First-principles data

Crystal, Space group, Method, Result
Sc5As2, "C2/c, no. 15", r²SCAN, cell volume V 599.5 Å³; number of atoms in the cell 28; volume per atom 21.41 Å³
La7Sb, Fm-3m, r²SCAN, cell volume V 1067 Å³; number of formula units Z 4
TaRh6Pt5, "Cmmm, no. 65", GGA-PBEsol, cell volume V 345.1 Å³; number of formula units Z 2
Ga3Al5Sb7As, "R3m, no. 160", GGA-PBEsol, cell volume V (hexagonal axes) 1356 Å³; number of formula units Z 3; volume per atom 28.24 Å³
HgZn3SSe3, Cm, Stillinger-Weber (force field), cell volume V 373.2 Å³; number of formula units Z 2
příbramite (copper antimony diselenide), "Pnma, no. 62", HSE06+D3, cell volume V 359.2 Å³; number of formula units Z 4
K2TiN2, "P-3m1, no. 164", r²SCAN, cell volume V (Z = 1) 92.43 Å³
MgCd2HgSe4, "P3m1, no. 156", TM, cell volume V 224.3 Å³; number of formula units Z 1
BaCd3Ga, "I4mm, no. 107", r2SCAN+rVV10, cell volume V (10 atoms) 261.5 Å³; volume per atom 26.15 Å³
SrSiAs2O8, "C2/m, no. 12", r2SCAN+D4, cell volume V (24 atoms) 296.9 Å³
InSbS3, C2/m, r2SCAN+D3(BJ)-ATM, cell volume V 490.2 Å³; number of atoms in the cell 20; volume per atom 24.51 Å³
Ga2Al2B2Sb5P, "C2, no. 5", LDA, cell volume V 547.9 Å³; number of formula units Z 2
CsErZnTe3, "Cmcm, no. 63", LDA, cell volume V 787.2 Å³; number of atoms in the cell 24; volume per atom 32.80 Å³
Zn2InAsTe2, "Pmn21, no. 31", r2SCAN+rVV10, cell volume V (12 atoms) 337.3 Å³
MgHg2Te3, "Cmc21, no. 36", GGA-PBEsol, cell volume V 818.8 Å³; number of atoms in the cell 24
YAl2Ge2, P-3m1, HSE, cell volume V (5 atoms) 103.5 Å³
LaYBi2, R-3m, HSE12, cell volume V (hexagonal axes) 406.3 Å³; number of formula units Z 3
Nb4O5S5, P-1, SevenNet-0 (machine-learned potential), cell volume V (14 atoms) 320.6 Å³; volume per atom 22.90 Å³
Hg2Co2SF6 pyrochlore, -, r2SCAN+U, cell volume V 1266 Å³; number of atoms in the cell 88; volume per atom 14.39 Å³
Ta3C2Si, "P63/mmc, no. 194", SevenNet-l3i5 (machine-learned potential), cell volume V 156.3 Å³; number of atoms in the cell 12; volume per atom 13.02 Å³
B2NP, I-42d, GGA-PBEsol, cell volume V (Z = 4) 136.0 Å³
Ba2RuNbO6, "Pm-3m, no. 221", r²SCAN, cell volume V 534.8 Å³; number of atoms in the cell 40
TiRu3, "P63/mmc, no. 194", vdW-DF3-opt1, cell volume V (8 atoms) 111.1 Å³
Tl2PdSe2, Pbam, r2SCAN+rVV10, cell volume V (10 atoms) 253.6 Å³
Pd3Sn2Sb, "Cmcm, no. 63", r²SCAN, cell volume V (Z = 4) 486.7 Å³
copper chromium diselenide, "R-3m, no. 166", PET-OMat-S (machine-learned potential), "cell volume V (hexagonal axes, 12 atoms) 213.2 Å³"
Y2TaVO8, "I-4m2, no. 119", r²SCAN, cell volume V (24 atoms) 336.0 Å³
LiIn2BiI6, R3, HSE, "cell volume V (hexagonal axes, Z = 3) 1403 Å³"
Zr2Ni2InSb, "I-42d, no. 122", GGA-PBE, cell volume V 464.9 Å³; number of atoms in the cell 24
VNbC, R3m, HISS+SOC, cell volume V (hexagonal axes) 110.7 Å³; number of formula units Z 3
K14AgBiO4(PO4)4, "P1, no. 1", r²SCAN, cell volume V (40 atoms) 686.8 Å³
Bi4P2S3, "P-3m1, no. 164", rVV10, cell volume V (Z = 1) 238.2 Å³